Mg2GaSbO6 in R3 by r2SCAN meta-GGA -> ratio of bulk modulus to shear modulus 1.90, compressional wave velocity 7.63 km s⁻¹, sound velocity v_T (shear mode) 4.24 km s⁻¹, mean sound velocity v_m 4.72 km s⁻¹, T_Debye 645 K, minimum lattice thermal conductivity κ_min 1.9 W/(m·K)
Y2ScCu6 in P6/mmm by r2SCAN meta-GGA (remark: metallic, and in good metals electrons carry most of the heat) -> ratio of bulk modulus to shear modulus 4.20, compressional wave velocity 4.30 km s⁻¹, sound velocity v_T (shear mode) 1.83 km s⁻¹, mean sound velocity v_m 2.07 km s⁻¹, T_Debye 238 K, minimum lattice thermal conductivity κ_min 0.66 W/(m·K)